1. Sn2GeC in P-4m2: PET-OMAD-S (machine-learned potential) unit cell volume (4 atoms) 86.50 Å³, volume per atom 21.63 Å³
2. SiO(SO3) in P2_1/c: r²SCAN+rVV10 cell volume V 325.0 Å³, number of formula units Z 4
3. KNaCdTe2 in I-4m2: DFT-HSE06 unit cell volume 343.2 Å³, number of atoms in the cell 10
4. Ti10Si3B17 in Cmcm: DFT-r2SCAN unit cell volume (120 atoms) 1116 Å³
5. Cd5STe4 in R3m: DFT-PBE volume of the conventional unit cell (hexagonal axes) 1023 Å³, number of formula units Z 3
6. NaRuP in P4/nmm: DFT-r2SCAN unit cell volume (Z = 2) 105.7 Å³, volume per atom 17.62 Å³
7. MgCdZn2O4 in Amm2: PBE+D4 cell volume V 221.2 Å³, number of formula units Z 2, volume per atom 13.83 Å³
8. TaGa in P2_1/m: optPBE-vdW conventional cell volume 66.56 Å³, number of formula units Z 2
9. Ag6Cu3AlIn2 in C2/m: DFT-r2SCAN volume of the conventional unit cell (Z = 2) 391.9 Å³
10. YbCo2Ge2 in I4/mmm: BEEF-vdW unit cell volume 160.2 Å³, number of atoms in the cell 10
11. rock salt InSb: PET-OMat-S (machine-learned potential) volume of the unit cell 232.4 Å³, number of atoms in the cell 8
12. CuAsTe2 in P-4m2: DFT-PBEsol unit-cell volume (4 atoms) 110.7 Å³
13. Mg2CdBi2 in R3m: DFT-r2SCAN volume of the unit cell (hexagonal axes, 15 atoms) 482.0 Å³
14. RuPdZn2 in Fm-3m: SCAN+rVV10 unit cell volume (Z = 4) 213.7 Å³, volume per atom 13.36 Å³
15. hcp Tb: optB86b-vdW unit cell volume 61.82 Å³, number of atoms in the cell 2
16. CuAu-ordered CuGaS2 in P-4m2: DFT-PBEsol cell volume V (Z = 1) 74.29 Å³
17. Sc7Ti3Ge2Si8 in Pm: DFT-PBE cell volume V 347.0 Å³, number of formula units Z 1, volume per atom 17.35 Å³
18. Cd2ZnS2Se in Imm2: DFT-PBEsol cell volume V 286.6 Å³, number of formula units Z 2
19. LiBaAl3 in I4mm: DFT-PBEsol conventional cell volume 232.1 Å³, number of atoms in the cell 10
20. A15 Zr3Au: BLYP unit cell volume 175.7 Å³, number of atoms in the cell 8
21. MnCo2Al4 in R-3m: DFT-r2SCAN (remark: not the ground state) cell volume V (hexagonal axes, Z = 3) 278.0 Å³
22. Zr6CCl14 in Cmce: r²SCAN+rVV10 cell volume (Z = 4) 2024 Å³, volume per atom 24.09 Å³
23. CsRb3P2O7 in C2/m: DFT-r2SCAN unit cell volume (26 atoms) 476.1 Å³
24. ScMg5Pd6 in P2/m: DFT-r2SCAN unit cell volume 193.3 Å³, number of formula units Z 1
25. ZrAg5 in F-43m: DFT-PBEsol volume of the conventional unit cell (24 atoms) 428.6 Å³, volume per atom 17.86 Å³
26. ZrSiC2 in P3m1: DFT-r2SCAN cell volume V 267.6 Å³, number of atoms in the cell 20
27. GeSn3Zn2O6 in P4mm: r²SCAN+rVV10 conventional cell volume 196.2 Å³, number of atoms in the cell 12
28. TaNb2Mo3Al2 in C2: DFT-PBEsol cell volume (Z = 2) 254.7 Å³, volume per atom 15.92 Å³
29. HfIn3N4 in Pm-3m: MACE-MPA-0 (machine-learned potential) unit cell volume (8 atoms) 103.3 Å³
30. zinc blende InP in F-43m: DFT-PBEsol volume of the conventional unit cell (Z = 4) 202.6 Å³
31. B11 TiAg in P4/nmm: r²SCAN+rVV10 unit cell volume (Z = 2) 67.56 Å³
32. Ba6In2O in C2/m: r²SCAN+rVV10 volume of the conventional unit cell (Z = 2) 700.7 Å³, volume per atom 38.93 Å³